| crystal | space group | system | functional | result |
|---|---|---|---|---|
| orthorhombic TiBeSi | Pnma | spin-orbit: if heavy | DFT-r2SCAN | line resistivity at 8 nm linewidth and 300 K (square cross-section, r2SCAN with any spin-orbit coupling correction) 38.7 uOhm cm |
| Sc3CuAl3Ge2 | P-62m | - | DFT-r2SCAN | line resistivity at 8 nm linewidth and 300 K (square cross-section, r2SCAN with any spin-orbit coupling correction) 43.5 uOhm cm; Drude momentum relaxation time of electrons at 300 K in r2SCAN, with any spin-orbit coupling correction included 12.3 fs; phonon-limited electrical resistivity at 77 K from the Ziman formula 3.66 uOhm cm; r2SCAN plasma energy including any spin-orbit correction 3.54 eV; relative increase in electron-phonon resistivity with temperature at 300 K in r²SCAN (spin-orbit correction included, if any) 0.383 % per K; ratio of worst-direction to best-direction resistivity in r2SCAN, after any SOC correction 1.58 |